Calculated properties

Crystal & Symmetry & Theory & Result \\
\hline
cubic Hf4C3N & Pm-3m & GGA-PBEsol & cell volume V (Z = 1) 95.90 Å³ \\
MgTiTe2 & P63/mmc & mBEEF & cell volume V 188.4 Å³; number of atoms in the cell 8; volume per atom 23.55 Å³ \\
trigonal SnFe2Sr3O9 & P-3m1 & GGA-PBEsol & cell volume V (Z = 1) 176.4 Å³ \\
monoclinic ordered Sn0.25Ge0.75Te0.25Se0.75 & Pm & DFT-LDA & cell volume V 192.0 Å³; number of atoms in the cell 8; volume per atom 24.00 Å³ \\